{"compound": "orthorhombic HfGe", "space_group": "Cmcm, no. 63", "method": "DFT-r2SCAN", "cell volume [Å³]": 144.9, "number of formula units Z": 4}
{"compound": "monoclinic Ba7PbBe4Ti7O26", "space_group": "Cm, no. 8", "method": "DFT (LDA)", "cell volume [Å³]": 1049, "number of formula units Z": 2}
{"compound": "monoclinic Li3LuBr6", "space_group": "C2, no. 5", "method": "DFT-r2SCAN", "cell volume (Z = 2) [Å³]": 521.4, "volume per atom [Å³]": 26.07}
{"compound": "orthorhombic MgNiZn", "space_group": "Imma, no. 74", "method": "DFT-PBEsol", "cell volume [Å³]": 168.5, "number of formula units Z": 4}
{"compound": "cubic CsPbBr3", "space_group": "Pm-3m, no. 221", "method": "DFT-PBEsol", "cell volume (Z = 1) [Å³]": 203.5}
{"compound": "Sc4Co6InGa", "space_group": "P-3m1", "method": "DFT-PBEsol", "cell volume [Å³]": 171.0, "number of formula units Z": 1}
{"compound": "MnPtO4", "space_group": "I41md", "method": "DFT-PBEsol", "cell volume [Å³]": 238.0, "number of formula units Z": 4}
{"compound": "tetragonal ScZrBi", "space_group": "I4/mmm, no. 139", "method": "TM", "cell volume [Å³]": 285.3, "number of formula units Z": 4}
{"compound": "ErInO3", "space_group": "P63cm", "method": "DFT-r2SCAN", "cell volume [Å³]": 410.7, "number of formula units Z": 6}
{"compound": "rhombohedral Zn3S2Se", "space_group": "R3m, no. 160", "method": "SevenNet-l3i5+D3(BJ) (machine-learned potential)", "cell volume (hexagonal axes, 18 atoms) [Å³]": 370.6}
{"compound": "CaYCu2", "space_group": "P4/mmm", "method": "DFT-r2SCAN", "cell volume [Å³]": 86.44, "number of atoms in the cell": 4}
{"compound": "tetragonal Cu2Rh3Al5", "space_group": "P4/mmm, no. 123", "method": "MACE-MPA-0 (machine-learned potential)", "cell volume [Å³]": 133.4, "number of atoms in the cell": 10, "volume per atom [Å³]": 13.34}
{"compound": "trigonal SnTe2", "space_group": "P-3m1, no. 164", "method": "DFT (LDA)", "cell volume [Å³]": 88.02, "number of atoms in the cell": 3}
{"compound": "cubic Sc2Co21B6", "space_group": "Fm-3m, no. 225", "method": "DFT-r2SCAN", "cell volume [Å³]": 1166, "number of atoms in the cell": 116}
{"compound": "AgHg2InSe4", "space_group": "C2", "method": "PET-MAD-S 1.6 (machine-learned potential)", "cell volume [Å³]": 461.3, "number of atoms in the cell": 16}
{"compound": "orthorhombic BaCaNb2O6", "space_group": "Amm2, no. 38", "method": "SevenNet-0 (machine-learned potential)", "cell volume [Å³]": 278.2, "number of atoms in the cell": 20}
{"compound": "monoclinic FeSbF8", "space_group": "C2/m, no. 12", "method": "DFT-r2SCAN", "cell volume [Å³]": 269.4, "number of atoms in the cell": 20, "volume per atom [Å³]": 13.47}
{"compound": "hexagonal Ti2Zn3Si", "space_group": "P63/mmc, no. 194", "method": "DFT-r2SCAN", "cell volume (Z = 2) [Å³]": 173.9}
{"compound": "monoclinic LiAu7O4", "space_group": "C2/m, no. 12", "method": "MACE-MPA-0 (machine-learned potential)", "cell volume (Z = 2) [Å³]": 416.2, "volume per atom [Å³]": 17.34}
{"compound": "cubic perovskite CaSnO3", "method": "AM05", "cell volume (5 atoms) [Å³]": 65.43, "volume per atom [Å³]": 13.09}
{"compound": "tetragonal BaPt2Si2", "space_group": "P4/nmm, no. 129", "method": "DFT-PBE", "cell volume (10 atoms) [Å³]": 201.1}
{"compound": "tetragonal BaIrSn", "space_group": "P4/nmm, no. 129", "method": "DFT-r2SCAN", "cell volume [Å³]": 172.3, "number of atoms in the cell": 6}
{"compound": "trigonal YInGa", "space_group": "P3m1, no. 156", "method": "BEEF-vdW", "cell volume (3 atoms) [Å³]": 70.72}
{"compound": "NaTl3", "space_group": "Pm-3m", "method": "DFT-r2SCAN", "cell volume (4 atoms) [Å³]": 111.9}